Computed values

| Formula | Space group | Theory | Result |
|---|---|---|---|
| CaLa5Se6 | C2/m | r²SCAN+rVV10 | E_hull 23 meV atom⁻¹; cohesive energy (E_coh) 5.56 eV/atom; density of states at the Fermi level 0.49 per eV per atom; unrenormalised electronic heat capacity coefficient 13.9 mJ/(mol K²); mass density 6.04 g cm⁻³ |
| MgCu4Sb | F-43m | r2SCAN | E_hull 122 meV atom⁻¹; cohesive energy (E_coh) 3.35 eV/atom; density of states at the Fermi level 0.33 per eV per atom; unrenormalised electronic heat capacity coefficient 4.62 mJ/(mol K²); mass density 7.58 g cm⁻³; formation energy per atom including spin-orbit coupling -0.044 eV/atom |
| La2Ir3PtGa4 | P-4m2 | r2SCAN | E_hull 29 meV atom⁻¹; cohesive energy (E_coh) 5.50 eV/atom; density of states at the Fermi level 0.50 per eV per atom; unrenormalised electronic heat capacity coefficient 11.9 mJ/(mol K²); mass density 11.61 g cm⁻³; formation energy per atom including spin-orbit coupling -0.858 eV/atom |
| GdRh3 | P6_3/mmc | r2SCAN | E_hull 0.0 meV atom⁻¹; cohesive energy (E_coh) 5.65 eV/atom; density of states at the Fermi level 0.83 per eV per atom; unrenormalised electronic heat capacity coefficient 7.84 mJ/(mol K²); mass density 11.21 g cm⁻³ |